Calculated properties

Sc$_2$Al$_4$C$_3$O$_3$ (P-6m2, #187)
functional: r2SCAN+rVV10
computed direct gap E$_g$^dir: 2.67 eV

C$_{18}$H$_{36}$Cl$_4$N$_8$O$_6$Pt (P-1, #2)
functional: HSE
computed direct gap E$_g$^dir: 3.29 eV
computed band gap with SOC: 3.34 eV
computed smallest direct gap including spin–orbit coupling (SOC): 3.34 eV

Tl$_2$NpGeS$_4$ (P2/m, #10)
functional: HSE
computed direct gap E$_g$^dir: 1.48 eV

BiSbO$_3$ (R-3, #148)
functional: r2SCAN+rVV10
computed direct gap E$_g$^dir: 2.91 eV
computed band gap with SOC: 2.17 eV